Computed values

HSE06 gives SnP7 in P21/c a calculated band gap of 1.02 eV.
PBEsol predicts that α-yttrium pyrosilicate (+1% axial strain in the [001] direction) has an energy relative to the unstrained cell of 0.531 meV/atom and a uniaxial stress, positive in tension of 1.428 GPa.
r2SCAN predicts that Y3Zr3NbN8 in R-3m has an absorption of a small sphere in water (400 to 700 nm) of 6.5 μm²/μm³ and an absorption of a small sphere in water (700 to 1350 nm) of 26 μm²/μm³.
r2SCAN predicts that Cu1 Ni4 Pt4 in I4/mmm, no. 139 has a field gradient Vzz (Ni) of -3.34 ×10²¹ V/m², a quadrupole coupling size (Ni) of 13.1 MHz, a highest NQR line (Ni) of 6.55 MHz, a field gradient Vzz (Cu) of -1.59 ×10²¹ V/m² and a field gradient's asymmetry (Cu) of 0.00.
r2SCAN predicts that Be1 Cs1 Cu1 S2 in Cmme, no. 67 has a quadrupole coupling size (Cu) of 57.1 MHz, a highest NQR line (Cu) of 28.9 MHz, a field gradient Vzz (Be) of -0.045 ×10²¹ V/m², a field gradient's asymmetry (Be) of 0.39, a quadrupole coupling size (Be) of 0.058 MHz and a highest NQR line (Be) of 0.030 MHz.
r2SCAN predicts that Ge1 Ir1 Mg4 in C2/c, no. 15 has a colour CIELAB (L*) of 79, a colour CIELAB (a*) of -2, a colour CIELAB (b*) of 4 and a colour CIELAB (C*) of 4.
r2SCAN predicts that antifluorite beryllium carbide has a vibrational free energy (50 K) of 116 meV/atom, a vibrational free energy (100 K) of 116 meV/atom, a vibrational free energy (200 K) of 115 meV/atom, a vibrational free energy (298 K) of 111 meV/atom, a vibrational free energy (600 K) of 72 meV/atom and a vibrational free energy (1000 K) of -29 meV/atom.
HSE06 predicts that the (010) surface of Al5O6(BO3) in Cmc21 (ending in Al over half a plane of O, B, half a plane of O and 2 Al, from the bulk band edges) has a surface ionization energy of 9.19 eV.
r2SCAN+rVV10 predicts that amorphous Si20In13Te67 (remark: a learned potential made the glass; this method failed its lab check; its conductivities tend to be low) has a Allen-Feldman thermal conductivity at 300 K of 0.113 W/(m K) and a thermal diffusivity at 300 K of 0.103 mm²/s.
rSCAN predicts that Pb1 Re3 in P4mm, no. 99 has a density of states within about 0.4 eV of the Fermi level of 0.734 states/eV per atom.
r2SCAN gives rubidium copper trichloride (RbCuCl$_{3}$) in C2/c, no. 15 an electron density of states mass of 12 m_e, an effective density of conduction states at 300 K of 1e+21 per cm³, a distance to the next conduction band of its spin of 0.00 eV, a hole mass of 18 m_e, a hole density of states mass of 11 m_e and an effective density of valence states at 300 K of 9.3e+20 per cm³.
r2SCAN gives Ir6 Mn1 Sc5 in Immm, no. 71 an energy of formation of -0.99 eV per atom.
r2SCAN+rVV10 gives Ag2 Bi1 Te3 in P2$_{1}$/m, no. 11 a states at Fermi level with spin-orbit coupling of 0.48 per eV per atom.
PET-MAD-S 1.6 (machine-learned potential) gives Au1 Mo1 Ti2 in P4/mmm, no. 123 (remark: without LO-TO splitting) a top optical phonon of 296 cm⁻¹.
r2SCAN+rVV10 with HSE06 band edges predicts that rhombohedral MgPSe$_{3}$(0001) on a monoclinic Ga$_{2}$O$_{3}$(100) substrate has a valence offset (film less substrate) of 1.14 eV and a conduction offset (film less substrate) of -0.0254 eV.
r2SCAN predicts that As6 Ca5 Si2 in Pbam, no. 55 has a mean Bader charge (Ca) of 1.43 e, a mean Bader charge (Si) of 0.91 e and a mean Bader charge (As) of -1.49 e.
PBEsol gives ordered ZnSnAs$_{1.5}$Sb$_{0.5}$ in C2, no. 5 ((001) in-plane biaxial strain of -2.4%, no out-of-plane cell relaxation) a lowest optical phonon at the zone centre (negative if imaginary) of 46.15 cm⁻¹.
r2SCAN gives Ba1 F8 Pu1 Rb2 in I$\bar{4}$m2, no. 119 a sizes of spin moments (with spin-orbit coupling, Pu) of 3.45 μB and a net spin moment (with spin-orbit coupling) of 3.85 μB per formula unit.
r2SCAN predicts that HfTa5Mn4 in P4/mmm has a mean interband ε2 from 800 to 2500 nm of 30.
r2SCAN+U gives Cr8 O21 in P$\bar{1}$, no. 2 a net moment of 0.00 μB per atom.
r2SCAN gives B4 Dy1 Fe1 in Pbam, no. 55 a states at the Fermi level of 0.20 per eV per atom.
r2SCAN gives CaMoB4 in P6/mmm a mean Bader charge (Ca) of 1.19 e, a mean Bader charge (Mo) of 1.14 e and a mean Bader charge (B) of -0.58 e.
HSE06 predicts that $\mathrm{V_{O}}$–$\mathrm{Zn_{Cu}}$ in cuprite copper(I) oxide (remark: shallow levels aren't counted) has a highest stable charge of 1 e and a lowest stable charge of -1 e.
r2SCAN predicts that Ba4 O16 P4 Zr1 in R$\bar{3}$m, no. 166 has a bulk modulus of 84 GPa.